{"compound": "Cu2Pb3S8Sr4", "space_group": "C2/m, monoclinic", "method": "DFT-r2SCAN", "volume of the unit cell [Å³]": 851.4, "number of atoms in the cell": 34}
{"compound": "ordered Zr0.2Ti0.8N", "space_group": "I4/mmm, tetragonal", "method": "DFT (LDA)", "cell volume V [Å³]": 193.6, "number of atoms in the cell": 20}
{"compound": "AlBN2", "space_group": "P3m1, trigonal", "method": "DFT-PBE", "unit cell volume (4 atoms) [Å³]": 33.51}
{"compound": "Mo2O7Sn", "space_group": "P21/c, monoclinic", "method": "r²SCAN+rVV10", "unit cell volume [Å³]": 931.2, "number of formula units Z": 8}
{"compound": "Al2IrSr2", "space_group": "C2/m, monoclinic", "method": "GAM", "remark": "doubtful: it relaxed to a cell whose proportions differ from the given one's by over 8%", "cell volume V [Å³]": 514.4, "number of atoms in the cell": 20}
{"compound": "ilmenite KO3Sb", "method": "DFT-PBE", "cell volume (hexagonal axes) [Å³]": 483.7, "number of atoms in the cell": 30}
{"compound": "Ag2I6Pd", "space_group": "P-31m, trigonal", "method": "WC", "unit cell volume (Z = 1) [Å³]": 277.3}
{"compound": "S5TaV", "space_group": "I4mm, tetragonal", "method": "DFT-PBE", "cell volume (14 atoms) [Å³]": 440.0}
{"compound": "ZrNbAs", "space_group": "Pnma", "method": "DFT-r2SCAN", "conventional cell volume [Å³]": 219.2, "number of atoms in the cell": 12}
{"compound": "CuFeZr3", "space_group": "C2/m, monoclinic", "method": "DFT-PBEsol", "unit cell volume (Z = 4) [Å³]": 356.8}
{"compound": "Cr3MnS4", "space_group": "P2/m", "method": "PET-OMat-S (machine-learned potential)", "remark": "not the ground state", "volume of the unit cell [Å³]": 119.9, "number of formula units Z": 1}
{"compound": "Ga3IrY", "space_group": "Pm-3m, cubic", "method": "DFT-r2SCAN", "conventional cell volume [Å³]": 260.9, "number of formula units Z": 3}
{"compound": "Y2SiI2", "space_group": "R-3m", "method": "r²SCAN+D4", "conventional cell volume (hexagonal axes, 15 atoms) [Å³]": 491.4}
{"compound": "Ag3In4", "space_group": "C2/m, monoclinic", "method": "DFT-PBEsol", "unit cell volume [Å³]": 317.7, "number of formula units Z": 2, "volume per atom [Å³]": 22.69}
{"compound": "Al2C2Hf3Ta", "space_group": "P3m1, trigonal", "method": "DFT-r2SCAN", "unit-cell volume [Å³]": 127.0, "number of formula units Z": 1, "volume per atom [Å³]": 15.87}
{"compound": "Ge3Sn3Si2", "space_group": "Cm", "method": "DFT-PBEsol", "unit cell volume [Å³]": 417.0, "number of atoms in the cell": 16, "volume per atom [Å³]": 26.06}